Calculated properties

We ran DFT (PBEsol) on CuScSi2O6 (R32) (remark: doubtful) and found that its harmonic average of the effective mass of holes over crystal directions is 3.546 m_e.
When cubic perovskite KMnCl3 (at 1 GPa) is calculated with SCAN, the harmonic average of the effective mass of holes over crystal directions is 1.275 m_e and the largest local spin magnetic moment μ_spin is 4.354 μ_B. In the lab, KMnCl3 (β, Pnma) at ambient pressure shows an ordered moment of 3.78 μB (for Mn, spiral magnetic structure).
We ran DFT (LDA) on SrBeAsH (P3m1) and found that its harmonic average of the effective mass of holes over crystal directions is 1.121 m_e.
We ran DFT (LDA) on SrPb2Te3 (P-3m1) and found that its harmonic average of the effective mass of holes over crystal directions is 0.202 m_e, its G_VRH is 25.18 GPa, its Hill Young's modulus EH is 63.82 GPa, its elastic stiffness coefficient c11 is 77.11 GPa and its elastic stiffness coefficient c12 is 21.80 GPa.
We ran r2SCAN+D3(BJ) on Ag2Zn2AlGaSe6 (P1) (-1.5% uniaxial strain along [010]) and found that its harmonic average of the effective mass of holes over crystal directions is 0.859 m_e, its ΔE vs. the undeformed cell is 1.026 meV atom⁻¹ and its uniaxial stress σ (positive in tension) is -0.908 GPa.
When Rb4AuI2Cl (P2/m) is calculated with r2SCAN+D4 (remark: doubtful), the harmonic average of the effective mass of holes over crystal directions is 2.140 m_e.
When ZnInSiN3 (Cc) (on the lattice of ZnInGeN3) is calculated with DFT (r2SCAN), the harmonic average of the effective mass of holes over crystal directions is 0.817 m_e.
We ran PBEsol+D3 on cyclodecasulfur (S) and found that its harmonic average of the effective mass of holes over crystal directions is 1.952 m_e.